First-principles data

[r²SCAN] CsGeTaS5 [P-1]: net magnetic moment = 0.00 μB per formula unit
[r²SCAN+rVV10] Tb10In3Sb3 [#189] (remark: 4f moments left out; the magnetic order is undecided): net magnetic moment = 0.94 μB per formula unit
[rSCAN] Fe3TeO6 [R3] (remark: another spin order may be lower): net magnetic moment = 4.50 μB per formula unit
[BEEF-vdW] NbMoCo10 [R-3] (remark: another spin order may be lower): net magnetic moment = 11.42 μB per formula unit
[r²SCAN] Sr2CrPt4Ga3 [#115]: net magnetic moment = 0.00 μB per formula unit
[r²SCAN+U+rVV10] Fe2O3·2H2O [#5]: net magnetic moment = 0.00 μB per formula unit
[r²SCAN] YZr2Ga [#123]: net magnetic moment = 0.00 μB per formula unit
[PBEsol+U] CdCo3O4 [#166] (remark: not the ground state): net magnetic moment = 9.00 μB per formula unit
[r²SCAN] FeCo4Ga [#12]: net magnetic moment = 9.90 μB per formula unit
[r²SCAN] Sr3ScAs3 [#62]: net magnetic moment = 0.00 μB per formula unit
[GGA-PBEsol] CrTiWN3 [#164] (remark: another spin order may be lower): net magnetic moment = 1.94 μB per formula unit
[GGA-PBEsol] GdSH [P63/mmc] (remark: other calculations of this phase find no net moment): net magnetic moment = 7.00 μB per formula unit
[r²SCAN+U] FeRhNbO6 [#102]: net magnetic moment = 0.00 μB per formula unit
[LAK] BiVF6 [#148] (remark: another spin order may be lower): net magnetic moment = 2.0 μB per formula unit
[HSE] Sr4CoAu [P4/mmm] (remark: another spin order may be lower): net magnetic moment = 1.72 μB per formula unit
[r²SCANh] CuAl3SnAs4Se [#1]: net magnetic moment = 0.00 μB per formula unit
[PBE+U] Sb2Fe2Al2O9 [Pbam]: net magnetic moment = 0.00 μB per formula unit
[HSE] BaSn2O3 [#15]: net magnetic moment = 0.00 μB per formula unit
[r²SCAN] ZrTaCN [#123]: net magnetic moment = 0.00 μB per formula unit
[rev-vdW-DF2] LiTlO [#59]: net magnetic moment = 0.00 μB per formula unit
[r²SCAN+U] CdVO3 [#62]: net magnetic moment = 1.0 μB per formula unit
[r²SCAN] CoIr6Al [#123]: net magnetic moment = 2.8 μB per formula unit
[r²SCAN] B9C2N9 [#6]: net magnetic moment = 0.00 μB per formula unit
[r²SCAN] ThMo2O8 [I4/m]: net magnetic moment = 0.00 μB per formula unit
[r²SCAN] Dy2Au3Ga5 [Ibam] (remark: 4f moments left out): net magnetic moment = 0.00 μB per formula unit
[r²SCAN+U] YSc7Cr8Te8O48 [P-1]: net magnetic moment = 0.00 μB per formula unit
[r²SCAN] Cs2KRuF6 [Fm-3m]: net magnetic moment = 1.0 μB per formula unit
[r²SCAN+rVV10] Ti2Te2S [#166]: net magnetic moment = 0.00 μB per formula unit
[r²SCAN] Ba8Ni2Ag [#12]: net magnetic moment = 0.49 μB per formula unit
[r²SCAN] Ba6Lu4O10(O2)3 [#2] (remark: the magnetic order is undecided): net magnetic moment = 1.00 μB per formula unit
[r²SCAN] Cu2HgGeTeS3 [Cm]: net magnetic moment = 0.00 μB per formula unit
[r²SCAN+U] KGdZn6Ni12O32 [#8] (remark: the magnetic order is undecided): net magnetic moment = 7.00 μB per formula unit